Computed values

Within r2SCAN+rVV10, 2H-MoSe2 (evaluated at temperature T = 300 K) is found to have a median speed (heat carriers along the worst direction) of 1.3 km/s and a median lifetime (heat carriers along the worst direction) of 94 ps. Ba2FeInO5 [Cmc21] (at 300 K) was studied in r2SCAN+U, where its median speed (heat carriers along the worst direction) equals 2.1 km/s and its median lifetime (heat carriers along the worst direction) equals 15 ps. SnBSe3 [P1] (evaluated at temperature T = 600 K) was studied in r2SCAN+rVV10, where its median speed (heat carriers along the best direction) equals 1.5 km/s and its median lifetime (heat carriers along the best direction) equals 8.1 ps. Within DFT-r2SCAN, GaMnCa2S5 [Cmc21] (evaluated at temperature T = 300 K) is found to have a median speed (heat carriers along the best direction) of 1.9 km/s and a median lifetime (heat carriers along the best direction) of 3.8 ps. Y4C7 [P21/c] (evaluated at temperature T = 600 K) was studied in DFT-r2SCAN, where its median speed (heat carriers along the best direction) equals 2.1 km/s and its median lifetime (heat carriers along the best direction) equals 3.9 ps. SmCsSiS4 [P212121] (evaluated at temperature T = 600 K) was studied in r2SCAN+rVV10, where its median speed (heat carriers along the worst direction) equals 1.2 km/s and its median lifetime (heat carriers along the worst direction) equals 6.9 ps. Within r2SCAN+U, RuFeSrO6 [P312] (evaluated at temperature T = 600 K) is found to have a median speed (heat carriers along the best direction) of 2.3 km/s and a median lifetime (heat carriers along the best direction) of 3.6 ps. Y2CBr2 [R-3m] (evaluated at temperature T = 600 K) was studied in r2SCAN+rVV10, where its median speed (heat carriers along the worst direction) equals 1.6 km/s and its median lifetime (heat carriers along the worst direction) equals 26 ps. Within r2SCAN+rVV10, SbSeI [Pnma] (evaluated at temperature T = 300 K) is found to have a median speed (heat carriers along the best direction) of 1.3 km/s and a median lifetime (heat carriers along the best direction) of 8.5 ps. Mg2GaO5B [Pbam] (evaluated at temperature T = 600 K) was studied in DFT-r2SCAN, where its median speed (heat carriers along the worst direction) equals 3.4 km/s and its median lifetime (heat carriers along the worst direction) equals 4.4 ps. Within r2SCAN+rVV10, SiTeS [P21/c] (at 300 K) is found to have a median speed (heat carriers along the best direction) of 1.5 km/s and a median lifetime (heat carriers along the best direction) of 12 ps. HfZnBa2S5 [Cmc21] (evaluated at temperature T = 300 K) was studied in r2SCAN+rVV10, where its median speed (heat carriers along the worst direction) equals 1.7 km/s and its median lifetime (heat carriers along the worst direction) equals 27 ps. LaAu2S4O16 [C2/m] (evaluated at temperature T = 300 K) was studied in DFT-r2SCAN, where its median speed (heat carriers along the best direction) equals 1.6 km/s and its median lifetime (heat carriers along the best direction) equals 6.2 ps. CaBi2O4 [C2/m] (at 300 K) was studied in r2SCAN+rVV10, where its median speed (heat carriers along the best direction) equals 2.0 km/s and its median lifetime (heat carriers along the best direction) equals 5.5 ps. Within r2SCAN+rVV10, Sn4SeS5 [C2/m] (evaluated at temperature T = 300 K) is found to have a median speed (heat carriers along the best direction) of 1.6 km/s and a median lifetime (heat carriers along the best direction) of 5.2 ps. Th2N2Te [I4/mmm] (evaluated at temperature T = 300 K) was studied in DFT-r2SCAN, where its median speed (heat carriers along the worst direction) equals 1.5 km/s and its median lifetime (heat carriers along the worst direction) equals 21 ps.